First-principles data

| crystal | space group | system | functional | result |
|---|---|---|---|---|
| Sr2FeMoO6 (strontium iron molybdenum oxide) | #14 | - | r²SCAN+U | nearest neighbours (Mo–O) 1.91 Å; nearest neighbours (Fe–O) 1.99 Å; nearest neighbours (Sr–O) 2.55 Å |
| Zr2Pd2InP | I-42d | - | DD-r²SCANH | calculated smallest direct gap 0.745 eV |
| sodalite-type Li$_{4}$Be$_{3}$(PO$_{4}$)$_{3}$Cl | - | - | r2SCAN meta-GGA | mean electron effective mass 0.57 electron masses |
| intermetallic Sc$_{11}$Rh$_{4}$ | Fm-3m, #225 | - | r2SCAN meta-GGA | hydrostatic bulk modulus 93.0 GPa |
| Rb4OsN3 | P-1 | - | r²SCAN+rVV10 | electron mass (at 17° from [1−10]) 0.75 m_e; electron mass (at 5° from [110]) 1.1 m_e; electron mass (at 17° from the normal to the ab plane) 1.9 m_e |
| FrHgCmSe$_{3}$ | Cmcm, #63 | - | r²SCAN+rVV10 | distance to the next valence band of its spin 0.01 eV |
| RbBeP | Pnma | temperature: 300 | r²SCAN+rVV10 | lattice thermal conductivity along c at 300 K by the Boltzmann equation in r2SCAN 1.04 W/(m K) |
| LiHF2 | R-3m | - | r2SCAN meta-GGA | mean phonon frequency (Li) 351 cm-1; mean phonon frequency (H) 1293 cm-1; mean phonon frequency (F) 290 cm-1 |
| intermetallic Ni$_{2}$CoAl$_{3}$ | P4/mmm, #123 | on the lattice of Pt2CoAl3 | r2SCAN meta-GGA | mean distance to the nearest neighbour 2.588 Å; mean distance from the Ni site to its 12 nearest neighbours 2.695 Å |
| K dissolved in Pt at 800 K | - | - | r2SCAN meta-GGA | volume added per dissolved atom 7.232 Å³ |
| Mg6SeS5 | C2/m | - | Boltzmann equation in r²SCAN | ratio of the best direction's lattice thermal conductivity to the worst's at 300 K by the Boltzmann equation in r2SCAN 1.10; lattice thermal conductivity in its worst direction at 300 K by the Boltzmann equation in r2SCAN 6.09 W/(m K); mean width of the phonons, as a share of their frequency, in r2SCAN at 300 K 1.7 %; mean lattice thermal conductivity at 300 K by the Boltzmann equation in r2SCAN 6.31 W/(m K) |
| intermetallic CaMg$_{2}$Au | Cmcm, #63 | neutral magnesium vacancy (V$_{\mathrm{Mg}}$), Mg-rich | r2SCAN meta-GGA | formation energy 1.34 eV |
| lanthanum nickel boride (LaNi$_{12}$B$_{6}$) | Cmc2$_{1}$, #36 | - | r2SCAN meta-GGA | states at the Fermi level per eV per atom of its element (La 5d) 0.42; states at the Fermi level per eV per atom of its element (La 4f) 0.049; states at the Fermi level per eV per atom of its element (Ni 3d) 0.45; states at the Fermi level per eV per atom of its element (B 2p) 0.24 |
| BaAg3Si2 | C2/m | - | r2SCAN meta-GGA | interband ε2 (0.5 eV) 36; interband ε2 (0.75 eV) 25; interband ε2 (1 eV) 24; interband ε2 (1.25 eV) 22; interband ε2 (1.5 eV) 17; interband ε2 (2 eV) 11 |
| intermetallic HfNbAg | P4/nmm, #129 | - | r2SCAN meta-GGA | mean Bader charge (Hf) 1.01 e; mean Bader charge (Nb) -0.27 e; mean Bader charge (Ag) -0.74 e |
| double perovskite K$_{2}$NaGaF$_{6}$ | - | - | r²SCAN shifted to the HSE06 gap | refractive index at long wavelengths 1.41; electronic permittivity 1.99; refractive index at 589 nm 1.41; Abbe number 110; onset of direct absorption at 1 per μm 9.12 eV; calculated onset above band gap 0.40 eV |